Compound	Symmetry	System	Functional	Remark	Result
Co4RuAl3	P4mm	-	r²SCAN	doubtful	ΔHf -0.3 eV per atom
K4(H3PO4)(HSO4)2(SO4)	P1	-	r²SCAN	-	ΔHf -1.8 eV per atom
Al3NPAs	P3m1	-1% uniaxial strain along [1-100]	CAM-B3LYP	-	mean atomic volume 17 Å³ per atom
C31H32BrN3O3	P1	-	r²SCAN+rVV10	-	calculated minimum direct energy gap 3.18 eV
Sc8P4Se3	C2/m	-	r²SCAN	-	ħω_p (intraband, unscreened) 2.87 eV; lowest unscreened intraband plasma energy over electric-field directions 2.62 eV; position of the lowest plasmon resonance 17.89 eV; solar absorptance of an opaque sample 57 %; light transmittance τv of a 10 nm layer 53 %; spectral width of the hyperbolic regime 0.00 eV
Au2InGaS4	I-4	-	r²SCAN	-	net magnetization 0.0 Bohr magnetons per atom
TlCuMnS3	P21/m	-	r²SCAN	-	ΔHf -0.6 eV per atom
Mo2W2Se7S	Cm	-0.5% uniaxial strain along [001]	r²SCAN+D3(BJ)	-	cell parameter a 26.59 Å; unit-cell edge length b 3.286 Å; c-axis lattice parameter 5.656 Å; density 7.872 g cm⁻³; average nearest-neighbor distance 2.492 Å; shortest bond length from W to its first coordination sphere 2.520 Å
CaGdCuS3	Cmcm	-	r²SCAN	-	E_above_hull 8 meV per atom; atomisation energy per atom 5.02 eV per atom; density 4.71 g cm⁻³
MnIn2GeO6	R3	Sb atom occupying a Mn lattice site (Sb_{Mn}), substitution level 1/4	MS-B86bl	doubtful: it includes the strain energy of another functional's geometry	substitutional energy 3.2 eV
CaRh4In	F-43m	-	r²SCAN	-	NN Rh–Rh separation 2.61 Å; minimum calcium–rhodium bond distance d_min 3.07 Å; minimum rhodium–indium bond distance d_min 3.07 Å
Ru12Zn2P7	P-6	-	r²SCAN	-	Ru 4d orbital occupancy per atom 7.3; barycentre of the filled part of the Ru 4d band referenced to the Fermi energy -2.95 eV; Zn 3d orbital occupancy per atom 10; barycentre of the filled part of the Zn 3d band referenced to the Fermi energy -7.38 eV; P 3p orbital occupancy per atom 3.3; barycentre of the filled part of the P 3p band referenced to the Fermi energy -5.58 eV